Calculated properties

r²SCAN run on lanthanum titanium oxide La2Ti4O11 (C2/c, No. 15) finished: cell volume (Z = 4) = 860.2 Å³
PET-OMat-S (machine-learned potential) run on SnSiGe2 (P-4m2, No. 115) finished: volume of the conventional unit cell = 102.7 Å³, number of atoms in the cell = 4
PBE run on BaSrHfNbO6 (F-43m) finished: unit cell volume = 565.5 Å³, number of atoms in the cell = 40
r²SCAN+D4 run on lutetium yttrium telluride Lu6Y4Te15 (C2/m, No. 12) finished: cell volume = 1700 Å³, number of atoms in the cell = 50
r²SCAN run on CuIn3P2Te2 (P-4m2, No. 115) finished: unit cell volume = 223.5 Å³, number of atoms in the cell = 8
r²SCAN run on Cu2NiSn (Fm-3m) finished: volume of the conventional unit cell = 215.8 Å³, number of formula units Z = 4, volume per atom = 13.49 Å³
r²SCAN run on B20 RuGe (P213) finished: cell volume V (8 atoms) = 114.4 Å³
optB86b-vdW run on lithium mercury telluride Li2Hg2Te3 (R-3m, No. 166) finished: unit-cell volume (hexagonal axes, Z = 3) = 621.8 Å³
HSEsol run on 2H-cadmium iodide finished: unit cell volume = 109.2 Å³, number of atoms in the cell = 3
PBEsol run on indium gallium aluminum phosphide In2GaAlP4 (Pmm2, No. 25) finished: conventional cell volume (8 atoms) = 181.2 Å³, volume per atom = 22.65 Å³
r²SCAN run on Sc2AuZn (Pmmn) finished: unit cell volume (8 atoms) = 150.7 Å³
PET-OMat-S (machine-learned potential) run on KGaS2 (C2) finished: unit cell volume (16 atoms) = 511.9 Å³
GFN1-xTB (tight binding) run on CGe5Si2 (Pmm2) finished: volume of the unit cell (Z = 1) = 160.4 Å³
r²SCAN run on Y4Po3Te (Pm-3m, No. 221) finished: unit-cell volume = 249.4 Å³, number of atoms in the cell = 8, volume per atom = 31.18 Å³
PBEsol run on Na2Ta2Se3S (P3m1, No. 156) finished: cell volume = 153.5 Å³, number of formula units Z = 1
PBE run on Cd2SeTe (P-4m2, No. 115) finished: cell volume V (4 atoms) = 131.8 Å³, volume per atom = 32.94 Å³
r²SCAN+rVV10 run on KNbTe2 (P63/mmc) finished: conventional cell volume = 223.4 Å³, number of atoms in the cell = 8
r²SCAN run on intermetallic TiV2Mn (Immm, No. 71) finished: cell volume = 105.4 Å³, number of atoms in the cell = 8
r²SCANh run on lithium niobium oxide LiNb2O5 (P2_1/c, No. 14) finished: unit cell volume = 371.5 Å³, number of atoms in the cell = 32
r²SCAN run on intermetallic NbRhPt3 (Cmcm, No. 63) finished: unit cell volume (20 atoms) = 305.3 Å³
r²SCAN+D4 run on titanium aluminum carbide 312 (P6_3/mmc, No. 194) finished: unit cell volume = 151.0 Å³, number of atoms in the cell = 12, volume per atom = 12.58 Å³
r²SCAN run on intermetallic Hf6ZnBi2 (P-62m, No. 189) finished: volume of the conventional unit cell = 196.6 Å³, number of atoms in the cell = 9, volume per atom = 21.84 Å³
r²SCAN+rVV10 run on NiAlAsSe (R-3m) finished: cell volume (hexagonal axes) = 448.1 Å³, number of atoms in the cell = 24
r²SCAN run on purple plague (AuAl2) (Fm-3m, No. 225) finished: unit-cell volume = 217.1 Å³, number of atoms in the cell = 12
PBE run on intermetallic LiPb (Fd-3m, No. 227) finished: unit cell volume (Z = 8) = 412.0 Å³
r²SCAN run on PbGe2Br6 (C2/m) (remark: doubtful: two programs disagree under PBEsol) finished: unit cell volume (18 atoms) = 854.9 Å³
r²SCAN run on intermetallic KNa2Hg4 (I4/mmm, No. 139) finished: unit-cell volume (14 atoms) = 391.6 Å³
HSE06+D3 run on ThNCl (P4/nmm) finished: unit-cell volume = 111.7 Å³, number of atoms in the cell = 6, volume per atom = 18.61 Å³
SCAN0 run on H4NF (P-43m) finished: volume of the conventional unit cell = 33.58 Å³, number of atoms in the cell = 6
r²SCAN+rVV10 run on AgGa15O16F16 (P2, No. 3) finished: volume of the conventional unit cell (Z = 1) = 512.6 Å³
PET-OMat-S (machine-learned potential) run on PbSnMg2Se4 (R3m) finished: cell volume (hexagonal axes, Z = 3) = 596.6 Å³
BEEF-vdW run on Nb10SnPb (C2/m) finished: unit cell volume = 453.9 Å³, number of formula units Z = 2